Compound, Space group, System, observed, Functional, Remark, Result
SrAgFe2Cl8, C2/m, -, -, r2SCAN+U+rVV10, -, average Bader volume of Ag 19.2 Å³; average Bader volume of Sr 19.4 Å³; average Bader volume of Fe 12.6 Å³; average Bader volume of Cl 32.3 Å³
monoclinic GaTe, C2/m, -, -, r2SCAN+rVV10 and r2SCAN, -, wavenumber ν̃ of the most intense IR line 176 1/cm; maximum IR mode intensity 92.6 km/mol; total intensity of the IR-active modes 216 km/mol; max. polar LO freq. 277 1/cm
Nb2FeNiSn2, "I-42d, No. 122", -, -, GGA-PBEsol, -, lowest q = 0 optical phonon frequency ν_opt (minus sign if imaginary) 96.00 1/cm
Ba4Al3Ge5, P-6m2, -, -, r²SCAN, -, bare Drude plasma energy 3.43 eV; smallest eigenvalue of the unscreened plasma frequency tensor 1.70 eV; position of the lowest plasmon resonance 11.40 eV; solar energy absorption of an opaque layer 56 %; light transmittance τv of a 10 nm layer 32 %; hyperbolic bandwidth 0.12 eV
Ge3Bi2Se2Te4, "R3m, No. 160", -, -, LDA, -, average DOS within approximately ±0.4 eV of the Fermi level 0.225 states/eV per atom
titanium(III) oxide (Ti2O3), "Immm, No. 71", -, -, r2SCAN+U, -, net magnetic moment μ 0.0 μB per atom
R-3 CaMgC2O6(10-11) on R-3 ZnPtF6(01-12), -, -, -, r2SCAN+rVV10 with HSE06 band edges, -, valence band offset (CaMgC2O6 relative to ZnPtF6) 0.97 eV; conduction band offset (CaMgC2O6 relative to ZnPtF6) 3.90 eV
Lu2S2Se, "Immm, No. 71", -, -, HSE, -, lowest q = 0 optical phonon frequency ν_opt (minus sign if imaginary) 60.20 1/cm
Y2CrB6, Pbam, -, -, r²SCAN, -, Cr-site Vzz 3.02 ×10²¹ V/m²; ηQ(Cr) 0.95; absolute value of the nuclear quadrupole coupling constant of chromium 11.0 MHz; Cr NQR frequency ν_NQR (highest line) 6.25 MHz
hexagonal LiPd(10-10) deposited on cubic TbAs(100), -, -, -, r2SCAN+rVV10, -, minimum distance across the interface d_min 2.42 Å
Tl2CdGeTe4, "I-42m, No. 121", free holes, -, HSE06 + spin-orbit coupling, -, thermopower at 900 K for a doping level of 1e+18 cm⁻³ 10 uV/K; thermopower at 900 K for a doping level of 1e+19 cm⁻³ 313 uV/K; thermopower at 900 K for a doping level of 1e+20 cm⁻³ 179 uV/K; thermopower at 900 K for a doping level of 1e+21 cm⁻³ 77 uV/K
Sr6Pd5O15, "C2, No. 5", "Cl atom occupying an O lattice site (Cl_O), 4c position, (x, y, z) = (0.14, 0.85, 0.85)", -, r2SCAN with HSE06 band edges, further charges may be stable, PL band width W(300 K) for hole capture by the 0 state 0.52 eV
NiGa2TeO6, "C2/c, No. 15", -, -, r2SCAN+U, -, average phonon frequency of the Ni atoms 214 1/cm; average phonon frequency of the Ga atoms 247 1/cm; average phonon frequency of the Te atoms 180 1/cm; average phonon frequency of the O atoms 451 1/cm
MnSn(BO3)2, R-3, "(0001) surface, ending in half a plane of Mn over BO3", -, r2SCAN+U, -, surface formation energy 1.1 J/m²
Zr2NiIn, "P4/mmm, No. 123", -, -, PET-OMat-S (machine-learned potential), -, lowest q = 0 optical phonon frequency ν_opt (minus sign if imaginary) 90.84 1/cm
TlSmTe2, "R-3m, No. 166", -, -, r2SCAN+rVV10, without LO-TO splitting, highest-frequency Γ mode without LO–TO splitting 143 1/cm
BiAlIrO6, "P-31c, No. 163", T = 300 K, -, r²SCAN, -, κL 4.5 W/mK; isotopically pure κph 4.6 W/mK; lattice thermal conductivity at a grain size of 100 nm 3.5 W/mK; lattice thermal diffusivity 1.8 mm²/s; CV per unit volume 2.56 MJ/(m³ K); Cv-weighted anharmonic phonon linewidth as % of frequency 1.4
CsDyVBr6, "P312, No. 149", -, -, r2SCAN+U+rVV10, -, m* of holes parallel to the (001) plane 26 m₀
KZnScS3, Cmcm, -, -, r²SCAN, -, K-site Vzz 0.78 ×10²¹ V/m²; ηQ(K) 0.49; absolute value of the nuclear quadrupole coupling constant of potassium 1.14 MHz; K NQR frequency ν_NQR (highest line) 0.594 MHz; Zn-site Vzz -3.44 ×10²¹ V/m²; ηQ(Zn) 0.21
Sr2PBr, "R-3m, No. 166", -, -, "AMSET without the carriers' screening of phonons (r2SCAN's bands fitted to HSE06's, with spin-orbit coupling)", -, "POP share of the total hole scattering rate at 900 K (pure crystal) 93 %; AMSET p-type PF_best/PF_worst at 900 K and the optimal doping for the best axis 26.7; p-type PF_max (AMSET, best axis, 900 K) 6.2 μW/(cm K²); p-type conductivity at p = 10¹⁹ cm⁻³ and 900 K (AMSET) 1 S/cm; hole drift mobility μ computed using AMSET at a carrier density of 10¹⁹ cm⁻³ and 900 K 0.0 cm²/Vs"
Sr3CaMn2O8, "P4mm, No. 99", -, -, r2SCAN+U, -, shear elastic modulus 87.2 GPa; Young's modulus 217 GPa; Poisson's ratio σ 0.25; crystal density 5.13 g cm⁻³; bulk modulus under hydrostatic loading 142 GPa; universal elastic anisotropy index 0.09
CaMgS2, "P4/mmm, No. 123", -, -, HSE, doubtful: it includes the strain energy of another functional's geometry, ΔE relative to R-3m 53.97 meV per atom
ordered W0.25Mo0.75Se2, "P-6m2, No. 187", -, -, rVV10, -, mean atomic volume 21 A^3/atom
Sr(111) on WSi2(001) (molybdenum disilicide structure), -, -, -, r2SCAN+rVV10, this method failed its lab check, work of interfacial separation per unit area 2.39 J/m²; adhesion work (no more than twice the surface energy of the metal) 0.86 J/m²; θc 0 degrees
BaAgBiSe3, "P21/m, No. 11", free holes, -, r2SCAN + spin-orbit coupling, "The undoped crystal's own electrons and holes change the coefficient by 10 μV/K or more up to 10¹⁸ per cm³ at 600 K and up to 10¹⁹ at 900 K, and the second set's often at heavier doping and lower temperature too. Those values, of which some even have their sign reversed, hang on the gap, and on giving electrons and holes the same relaxation time. r2SCAN usually makes a gap too narrow. HSE06 gives these bands a gap of 1.00 eV", thermopower at 600 K for a doping level of 1e+18 cm⁻³ 407 uV/K; thermopower at 600 K for a doping level of 1e+19 cm⁻³ 449 uV/K; thermopower at 600 K for a doping level of 1e+20 cm⁻³ 253 uV/K; thermopower at 600 K for a doping level of 1e+21 cm⁻³ 52 uV/K
yttrium heptatantalate (YTa7O19), "P-6c2, No. 188", T = 300 K, -, r²SCAN, -, κL 2.1 W/mK; isotopically pure κph 2.2 W/mK; lattice thermal conductivity at a grain size of 100 nm 1.7 W/mK; lattice thermal diffusivity 0.86 mm²/s; CV per unit volume 2.51 MJ/(m³ K); Cv-weighted anharmonic phonon linewidth as % of frequency 4.5
Sc4Hf3Zr2C6N2HF, "R-3m, No. 166", -, -, r²SCAN, -, mean atomic volume 12 A^3/atom
SrZrTeO6, P-31c, at 600 K, -, r²SCAN, -, "single-grain lattice thermal conductivity κl (a axis, 100 nm grain) 2.5 W/mK; lattice contribution to the thermal conductivity along b within one grain of size 100 nm 2.5 W/mK; lattice thermal conductivity along the c axis within a single 100 nm grain 1.4 W/mK"
Sr2PdHfO6, "P21/c, No. 14", -, -, r²SCAN, -, Sr a-axis RMS displacement at 298 K 0.081 Å; root-mean-square displacement of strontium atoms along b at 298 K 0.086 Å; rms vibrational amplitude of strontium in the c direction at 298 K 0.082 Å; Pd a-axis RMS displacement at 298 K 0.047 Å; root-mean-square displacement of palladium atoms along b at 298 K 0.047 Å; rms vibrational amplitude of palladium in the c direction at 298 K 0.048 Å
Li2AcAlS4, "P3121, No. 152", -, -, r²SCAN, -, crystal density 3.79 g cm⁻³; energy above the lowest-energy combination of other phases 21 meV per atom; cohesive energy Ec 4.56 eV/atom
brookite-type TiO2(001)/Pd(001) interface, -, -, "Pd on TiO2: Schottky barrier for electrons 0.67 eV (initial value in air, before hydrogen exposure)", r2SCAN+rVV10 with HSE06 band edges, -, Schottky barrier height for electrons 1.02 eV
Sr3Zr2O7, "I4/mmm, No. 139", -, -, r²SCAN, -, hydrostatic pressure coefficient of the energy gap 12.6 meV/GPa; theoretical V(dE_g/dV) -1.76 eV; theoretical derivative of the smallest direct gap with respect to ln V -0.47 eV; bulk modulus under hydrostatic loading 140 GPa